Simulation summary

According to TM, orthorhombic Mn₃Fe₂Ge₃ (manganese iron germanide) in Fmmm (remark: another spin order may be lower) has a net magnetic moment of 3.14 μB per formula unit.

According to optB86b-vdW, laitakarite (Bi₄Se₂S) has a net magnetic moment of 0.00 μB per formula unit.

According to r2SCAN+rVV10, tetragonal BeP₂ (beryllium phosphide) in I4₁/amd has a magnetic moment of 0.00 μB/formula unit.

At the r2SCAN+rVV10 level, cubic I6 Rb2 Si1 in Fm3̄m shows a net magnetic moment of 0.00 μB per formula unit.

At the TM level, Zn5CuSiO8 in Immm (remark: another spin order may be lower) shows a total spin moment per formula unit of 1.00 μB.

At the DFT (PBEsol) level, cubic Ba₂ZrMnO₆ (barium zirconium manganese oxide) in Fm3̄m (remark: not the ground state) shows a magnetic moment of 3.0 μB/formula unit.

According to DFT (r2SCAN), cubic Sr₂AlZrO₆ (strontium aluminum zirconium oxide) in Fm3̄m has a net moment per formula unit of 0.99 μB.

At the r2SCAN+rVV10 level, chalcopyrite ZnSnN₂ in I4̄2d shows a total spin moment of 0.00 μB/formula unit.

According to DFT (r2SCAN), Mo2FeB2 in P4/mbm has a magnetic moment per formula unit of 0.00 μB.

At the DFT (r2SCAN) level, Cs2YReN4 in P21/m shows a total magnetic moment of 0.00 μB per formula unit.

At the DFT (PBEsol) level, Li2FeCuO4 in I-4m2 (remark: other calculations of this phase find no net moment) shows a magnetic moment of 3.80 μB/formula unit.

At the DFT (PBEsol) level, cubic Fe₇Co intermetallic in Im3̄m shows a net magnetic moment of 17.60 μB/formula unit.

At the DFT (r2SCAN) level, MnAuSn in F-43m shows a total magnetic moment per formula unit of 4.21 μB.

According to r2SCAN+U, Li2La2Ti3O10 in I4/mmm has a magnetic moment per formula unit of 0.00 μB.

At the HSE06+D3 level, orthorhombic BiGaO₃ (bismuth gallium oxide) in Pcca shows a total spin moment of 0.00 μB per formula unit.

According to r2SCAN+U, LuWO4 in I41/a has a net moment per formula unit of 0.00 μB.